Computed values

crystal & symmetry & functional & result \\
\hline
Ag$_2$HgSiSSe$_3$ & Cm & DFT (PBEsol) & volume of the conventional unit cell 385.5 Å³; number of formula units Z 2 \\
NaF$_2$ & C2/m & r2SCAN+rVV10 & volume of the unit cell 465.5 Å³; number of atoms in the cell 36 \\